Computed values

1. orthorhombic SrAg (#62): r2SCAN meta-GGA interband ε2 (3 eV) 3.4, interband ε2 (5 eV) 2.5
2. YPt4CuAl2 (R-3m): r2SCAN meta-GGA interband ε2 (0.5 eV) 60, interband ε2 (0.75 eV) 44, interband ε2 (1 eV) 42, interband ε2 (1.25 eV) 29, interband ε2 (1.5 eV) 28, interband ε2 (2 eV) 20
3. cubic NiAlAs (#216): r2SCAN meta-GGA interband ε2 (0.5 eV) 6.6, interband ε2 (0.75 eV) 6.9, interband ε2 (1 eV) 8.3, interband ε2 (1.25 eV) 10, interband ε2 (1.5 eV) 17, interband ε2 (2 eV) 15
4. monoclinic Pd7Cu3 (#12): r2SCAN meta-GGA interband ε2 (0.5 eV) 96, interband ε2 (0.75 eV) 58, interband ε2 (1 eV) 40, interband ε2 (1.25 eV) 31, interband ε2 (1.5 eV) 25, interband ε2 (2 eV) 17